r2SCAN+rVV10 run on Al2RaSe4 [I422] finished: hole mass (in the ab plane) = 2.5 m_e, hole mass (along c) = 0.93 m_e
r2SCAN+rVV10 run on CH8BeF4LiNO [P21/c] finished: hole mass (along b) = 9.2 m_e
r2SCAN+rVV10 run on Ba4PSe2Cl [P2/m] finished: hole mass (along b) = 0.37 m_e, hole mass (along [101]) = 0.97 m_e, hole mass (along [10−1]) = 5.0 m_e
r2SCAN+U run on BaTi2(P2O7)2 [C2/c] finished: hole mass (along b) = 3.9 m_e, hole mass (at 4° from c) = 6.8 m_e, hole mass (at 4° from the normal to the bc plane) = 16 m_e
r²SCAN run on AgZnF6 [R-3] finished: hole mass (in the ab plane) = 3.6 m_e, hole mass (along c) = 3.1 m_e
r2SCAN+rVV10 run on BiSbF8 [P21/m] finished: hole mass (along b) = 2.4 m_e, hole mass (along c) = 8.3 m_e
r²SCAN run on Cu2Bi2O2TeSe [P4mm] finished: hole mass (in the ab plane) = 0.39 m_e, hole mass (along c) = 6.7 m_e
r²SCAN run on K2BaS2O8 [R-3m] finished: hole mass (in the ab plane) = 8.0 m_e, hole mass (along c) = 21 m_e
r2SCAN+rVV10 run on AmCs2Br6 [P-3m1] finished: hole mass (in the ab plane) = 1.3 m_e, hole mass (along c) = 1.9 m_e
r2SCAN+rVV10 run on IrCdNa2Cl8 [P2/m] finished: hole mass (at 11° from [101]) = 3.3 m_e, hole mass (at 8° from [10−1]) = 4.4 m_e, hole mass (along b) = 5.6 m_e
r²SCAN run on CsH5P2O6 [C2/c] finished: hole mass (at 3° from c) = 3.2 m_e, hole mass (at 3° from the normal to the bc plane) = 18 m_e
r2SCAN+rVV10 run on C14H18BrNO3S [P-1] finished: hole mass (at 17° from c) = 36 m_e
r²SCAN run on FeCm4OS6 [P63mc] finished: hole mass (in the ab plane) = 34 m_e, hole mass (along c) = 5.6 m_e
r2SCAN+rVV10 run on AgK2Cs3Sb2 [R-3m] finished: hole mass (in the ab plane) = 2.2 m_e, hole mass (along c) = 1.1 m_e
r2SCAN+rVV10 run on Bi2Na5K [P3m1] finished: hole mass (in the ab plane) = 1.0 m_e, hole mass (along c) = 47 m_e
r2SCAN+rVV10 run on ThHgTl2Br6 [R3] finished: hole mass (in the ab plane) = 5.2 m_e, hole mass (along c) = 1.5 m_e
r²SCAN run on LaO2H2I [P21/m] finished: hole mass (along a) = 0.74 m_e, hole mass (along b) = 1.3 m_e, hole mass (normal to the ab plane) = 17 m_e
r2SCAN+rVV10 run on C6H3F3 [C2/c] finished: hole mass (along c) = 2.5 m_e, hole mass (normal to the bc plane) = 34 m_e, hole mass (along b) = 37 m_e
r²SCAN run on Ga4Y2Ba6O15 [P2/c] finished: hole mass (at 11° from the normal to the bc plane) = 9.6 m_e, hole mass (at 11° from c) = 14 m_e, hole mass (along b) = 20 m_e
r²SCAN run on TiNa4S4 [P-421c] finished: hole mass (in the ab plane) = 1.7 m_e, hole mass (along c) = 3.5 m_e
r2SCAN+rVV10 run on C13H10BrN3 [P21] finished: hole mass (along a) = 1.5 m_e, hole mass (along b) = 9.9 m_e
r²SCAN run on Mn2SrAs2 [I4/mmm] finished: hole mass (in the ab plane) = 2.2 m_e, hole mass (along c) = 0.41 m_e
r2SCAN+U run on ZnVAs2O7 [P21/c] finished: hole mass (along a) = 4.1 m_e, hole mass (along b) = 33 m_e
r2SCAN+rVV10 run on AlAsBr6 [C2/m] finished: hole mass (at 4° from a) = 2.0 m_e, hole mass (along b) = 3.3 m_e, hole mass (at 4° from the normal to the ab plane) = 13 m_e